Calculated properties

Crystal; Space group; Method; Result
Cl2 Cs2 F4 Pb1; No. 139; r²SCAN+rVV10; volume of the unit cell (18 atoms) 419.4 Å³
C₂₈H₁₀F₈S₄; No. 14; r²SCAN+D3(BJ)+SOC; unit cell volume (Z = 2) 1128 Å³
Au1 Ba2 Si1; No. 160; AM05; "unit-cell volume (hexagonal axes) 452.1 Å³; number of formula units Z 3"
Pd1 Pt1; No. 59; BEEF-vdW; "unit cell volume 63.18 Å³; number of formula units Z 2"
Au8 Ba1 La2 Sr1; No. 71; vdW-DF3-opt2; "cell volume (24 atoms) 608.3 Å³; volume per atom 25.35 Å³"
SnSiGe2; P31m; DFT (PBEsol); "unit-cell volume 298.3 Å³; number of atoms in the cell 12"
N1 Ti1; No. 187; DFT (PBEsol); unit cell volume (2 atoms) 19.08 Å³
CoSi2; Pnnm; DFT (r2SCAN); cell volume (Z = 2) 78.70 Å³
Ga1 In1 S1 Se1; No. 164; r²SCAN+rVV10; "volume of the conventional unit cell 204.1 Å³; number of atoms in the cell 8"
PtSn2S3Se3; P3m1; rVV10; "cell volume V 211.3 Å³; number of formula units Z 1"
Ag1 Ge3 La2 Pd4; No. 115; DFT (r2SCAN); "volume of the unit cell (10 atoms) 198.3 Å³; volume per atom 19.83 Å³"
Cu1 Ge24 P6 Pt1 Si32; No. 1; DFT (r2SCAN); "unit cell volume 1327 Å³; number of formula units Z 1"